- LaLu$_2$N$_3$ in R-3m, #166: PET-MAD, harmonic, at constant volume, on a structure that the potential relaxed and DFT didn't harmonic vibrational heat capacity at T = 298 K using a machine-learning force field (MLFF) 126.0 J/(mol K)
- SrLaCuN$_2$ in Cmcm, #63: PET-MAD, harmonic, at constant volume, on a structure that the potential relaxed and DFT didn't harmonic vibrational heat capacity at T = 298 K using a machine-learning force field (MLFF) 109.0 J/(mol K)
- VO (vanadium(II) oxide) in Pmmn, #59: a learned potential, harmonic, at constant volume, without any electrons' part, on a structure that the potential relaxed and DFT didn't harmonic vibrational heat capacity at T = 298 K using a machine-learning force field (MLFF) 40.0 J/(mol K) [experiment: VO (Fm-3m): heat capacity = 45.4 J/(mol K) (298 K)]
- Ga5Ge2 in C2/m: PET-MAD, harmonic, at constant volume, on a structure that the potential relaxed and DFT didn't harmonic vibrational heat capacity at T = 298 K using a machine-learning force field (MLFF) 165.2 J/(mol K)
- KBa$_5$Hf$_5$NbO$_{18}$ in Pmmm, #47: a learned potential, harmonic, at constant volume, without any electrons' part, on a structure that the potential relaxed and DFT didn't harmonic vibrational heat capacity at T = 298 K using a machine-learning force field (MLFF) 615 J/(mol K)
- scheelite-type lanthanum orthoarsenate (LaAsO4): a learned potential, harmonic, at constant volume, without any electrons' part, on a structure that the potential relaxed and DFT didn't harmonic vibrational heat capacity at T = 298 K using a machine-learning force field (MLFF) 109.8 J/(mol K)
- In$_2$CrO$_3$ in P-3, #147: PET-OMat, harmonic, at constant volume, on a structure that the potential relaxed and DFT didn't harmonic vibrational heat capacity at T = 298 K using a machine-learning force field (MLFF) 121.2 J/(mol K)
- Y$_2$Cu$_5$Bi in Amm2, #38: PET-MAD, harmonic, at constant volume, on a structure that the potential relaxed and DFT didn't harmonic vibrational heat capacity at T = 298 K using a machine-learning force field (MLFF) 191.2 J/(mol K)
- InS (indium(II) sulfide) in Pnnm, #58: a learned potential, harmonic, at constant volume, without any electrons' part, on a structure that the potential relaxed and DFT didn't harmonic vibrational heat capacity at T = 298 K using a machine-learning force field (MLFF) 46.0 J/(mol K) [experiment: heat capacity = 11.502 cal/(mol K) (298 K)]
- ScPt3 in Pm-3m, element: Sc: a learned potential, harmonic, at constant volume, without any electrons' part, on a structure that the potential relaxed and DFT didn't harmonic vibrational heat capacity at T = 298 K using a machine-learning force field (MLFF) 94.4 J/(mol K)
- Zn$_2$Au$_2$O$_3$ in P2$_1$/c, #14: PET-MAD, harmonic, at constant volume, on a structure that the potential relaxed and DFT didn't harmonic vibrational heat capacity at T = 298 K using a machine-learning force field (MLFF) 144.9 J/(mol K)
- Ru$_2$O$_5$ in C2/c, #15: a learned potential, harmonic, at constant volume, without any electrons' part, on a structure that the potential relaxed and DFT didn't harmonic vibrational heat capacity at T = 298 K using a machine-learning force field (MLFF) 126.0 J/(mol K)
- Ba$_6$Hf$_5$TiO$_{18}$ in P4/mmm, #123: a learned potential, harmonic, at constant volume, without any electrons' part, on a structure that the potential relaxed and DFT didn't harmonic vibrational heat capacity at T = 298 K using a machine-learning force field (MLFF) 618 J/(mol K)
- Sc2Os3Ge in P63/mmc, element: Ge: a learned potential, harmonic, at constant volume, on a structure that the potential relaxed and DFT didn't harmonic vibrational heat capacity at T = 298 K using a machine-learning force field (MLFF) 141.6 J/(mol K)
- YMoSbO$_7$ in P2/c, #13: PET-MAD, harmonic, at constant volume, on a structure that the potential relaxed and DFT didn't harmonic vibrational heat capacity at T = 298 K using a machine-learning force field (MLFF) 186 J/(mol K)
- CaMnO(SeO$_3$) in C2, #5: PET-OMat, harmonic, at constant volume, on a structure that the potential relaxed and DFT didn't harmonic vibrational heat capacity at T = 298 K using a machine-learning force field (MLFF) 141.4 J/(mol K)
- Hf3GeC in Cmcm: a learned potential, harmonic, at constant volume, without any electrons' part, on a structure that the potential relaxed and DFT didn't harmonic vibrational heat capacity at T = 298 K using a machine-learning force field (MLFF) 109.5 J/(mol K)
- Bi$_2$CuInO$_6$ in C2/m, #12: PET-MAD, harmonic, at constant volume, on a structure that the potential relaxed and DFT didn't harmonic vibrational heat capacity at T = 298 K using a machine-learning force field (MLFF) 211 J/(mol K)
- Cs$_2$ZrCl$_4$F$_2$ in C2/m, #12: a learned potential, harmonic, at constant volume, on a structure that the potential relaxed and DFT didn't harmonic vibrational heat capacity at T = 298 K using a machine-learning force field (MLFF) 207.9 J/(mol K)
- Ba2InF7 in P21/c: PET-MAD, harmonic, at constant volume, on a structure that the potential relaxed and DFT didn't harmonic vibrational heat capacity at T = 298 K using a machine-learning force field (MLFF) 223 J/(mol K)
- Bi$_2$CrS$_4$ in P2$_1$/m, #11: PET-OMat, harmonic, at constant volume, on a structure that the potential relaxed and DFT didn't harmonic vibrational heat capacity at T = 298 K using a machine-learning force field (MLFF) 162.4 J/(mol K)
- MgAl$_3$NOF$_{12}$ in R3m, #160: a learned potential, harmonic, at constant volume, on a structure that the potential relaxed and DFT didn't harmonic vibrational heat capacity at T = 298 K using a machine-learning force field (MLFF) 340 J/(mol K)
- LaTa$_2$NbN$_6$ in Cm, #8: PET-MAD, harmonic, at constant volume, on a structure that the potential relaxed and DFT didn't harmonic vibrational heat capacity at T = 298 K using a machine-learning force field (MLFF) 190 J/(mol K)
- GeS3 in C2: PET-MAD, harmonic, at constant volume, on a structure that the potential relaxed and DFT didn't harmonic vibrational heat capacity at T = 298 K using a machine-learning force field (MLFF) 88.0 J/(mol K)